RuAl₃ (space group C2/c) | DFT-r2SCAN | volume: 14.9 Å3/atom
Hf₃NbCo₈ (space group R3m) | DFT-r2SCAN | bulk elastic modulus: 190 GPa
YHfSn (space group P4/nmm) | DFT-r2SCAN | net spin moment: 0.02 μB per atom
AcReO₄F₂ (space group P1) | r2SCAN shifted to the HSE06 gap | static refractive index n(0): 1.78 | high-frequency dielectric constant ε∞: 3.17 | index of refraction at 589 nm: 1.81 | zero-frequency electronic birefringence Δn(0): 0.036 | birefringence value (Δn) at λ = 589 nm: 0.039 | constringence: 35
AgMg₂AlSe₄ (space group I4̄2m), calculated at 300 K | r2SCAN+rVV10 | wavenumber below which vibrational modes carry 50% of the heat current: 23 1/cm | wavenumber below which vibrational modes carry 90% of the heat current: 100 1/cm
TiNiB₃ (space group Cmcm) | DFT-r2SCAN | shear modulus: 186 GPa | modulus of elasticity: 450 GPa | Poisson's ratio σ: 0.21 | ρ: 5.55 g/cc | bulk modulus (K): 258 GPa | universal anisotropy index A^U: 0.17
Sc₂Fe₃Al(202̄3) slab (space group P6₃/mmc) | DFT-r2SCAN | surface energy γ: 1.93 J/m2
Ga4AsP3 (space group P-43m) | r2SCAN shifted to the HSE06 gap | linear absorption coefficient (direct transitions, 589 nm): 0.10 per μm | η_max of an ideal 0.5 μm thick solar cell (direct transitions only): 11.7 %
LaYCu₂O₄ (space group P3̄m1) | SevenNet-l3i5+D3(BJ) (machine-learned potential) | E_f: -2.31 eV/atom
ordered ZrGe₀.₂₅Si₀.₇₅ (space group Pm) | DFT-r2SCAN | L* (CIELAB colour): 74 | color coordinate a*: 3 | CIELAB b*: 4 | CIELAB chroma C*: 5
Pb₂HgO₂Cl₂ (space group C2/m) | r2SCAN+rVV10 | density of states effective mass of holes: 1.0 m0 | valence-band effective DOS at 300 K: 2.6e+19 per cm³ | energy offset between the first and second valence bands: 0.79 eV
HoB₁₂ (space group Fm3̄m) | LDA+U+SOC | net spin moment: 0.29 μB per atom